Simulation summary

hexagonal Hf₃Pd₂Al₃ (P6̄2m, no. 189) (uniaxially strained by -1% along [11̄00]) was studied in HSE12s, where its N(E) within ~0.2 eV of EF equals 0.459 states/eV per atom, its strain energy per atom equals 0.658 meV per atom and its tension-positive uniaxial stress equals -1.100 GPa.
a (010)-oriented monoclinic Ca₃Ni₂Ga₃ surface (C2/m, no. 12) (thickness t = 4.1 Å) was studied in PBEsol, where its work function equals 2.5 eV.
a VN(100)/CaS(100) junction was studied in r²SCAN+rVV10, where its shortest nearest-neighbor distance across the interface equals 2.83 Å and its interfacial dipole shift equals 0.827 eV.
orthorhombic Ca₄SnSiO₈ (Cmmm, no. 65) was studied in PBEsol, where its formation energy from the elements equals -2.8 eV/atom.
orthorhombic Sr₂NiPtAl₄ (Amm2, no. 38) was studied in r2SCAN, where its interband part of Im ε(ω) at a photon energy of 0.5 eV equals 62, its interband part of Im ε(ω) at a photon energy of 0.75 eV equals 45, its interband part of Im ε(ω) at a photon energy of 1 eV equals 25, its interband part of Im ε(ω) at a photon energy of 1.25 eV equals 21, its interband part of Im ε(ω) at a photon energy of 1.5 eV equals 15 and its interband part of Im ε(ω) at a photon energy of 2 eV equals 9.4.
Within PBEsol, tetragonal EuCuSF (P4/nmm, no. 129) (under uniaxial strain of +2% in the [001] direction, other dimensions fixed) is found to have a magnetic moment of 1.8 μB per atom.
tetragonal Ti₂MnCu (P4/mmm, no. 123) was studied in r2SCAN, where its avg. Bader vol. (Ti) equals 11.2 Å^3, its avg. Bader vol. (Mn) equals 17.7 Å^3 and its avg. Bader vol. (Cu) equals 17.4 Å^3.
Within SevenNet-l3i5 (machine-learned potential), ZnAlAsO (Pca21) is found to have a softest optical mode frequency at q = 0 (negative if unstable) of 67.67 cm-1.
TiAuInGa (Pmmm) was studied in PBEsol+DMFT, where its largest paramagnetic-state d-shell local moment at long times equals 0.212 μB, its max. instantaneous d moment equals 1.684 μB and its quasiparticle mass enhancement equals 1.194.
Within r2SCAN, non-crystalline SiO₂ (remark: a learned potential made the glass) is found to have a ΔE_form of -2.914 eV/atom.
triclinic C₈H₆BrCl₃O (P1̄, no. 2) was studied in r²SCAN+rVV10, where its electron effective mass along an axis tilted 27 degrees from [111] equals 2.4 m_e, its electron effective mass along an axis tilted 29 degrees from [11̄0] equals 3.0 m_e and its electron effective mass along an axis tilted 26 degrees from [101̄] equals 4.5 m_e.
YBi7Au4O18 (P1) was studied in HSE06, where its calculated smallest direct gap equals 2.50 eV.
Within r²SCAN+rVV10 with HSE06 band edges, a film of RhTe(101̄0) on CdTe(110) (remark: this method failed a lab check: a barrier's change between two metals on one substrate) is found to have a barrier height ΦBn of 0.50 eV and a barrier height ΦBp of 0.80 eV.
cubic HfIrCoAl (F4̄3m, no. 216) was studied in RPA@PBEsol (remark: doubtful: it includes the strain energy of another functional's geometry), where its formation energy from the elements equals -0.8 eV/atom.
Within HSEsol, rhombohedral AgTaO₃ (R3̄c, no. 167) is found to have a formation energy from the elements of -2.1 eV/atom.
the Cr₃Al/Al₂O₃ interface was studied in r²SCAN with HSE06 band edges (remark: a learned potential made the glass; doubtful), where its barrier height ΦBp equals 4.39 eV.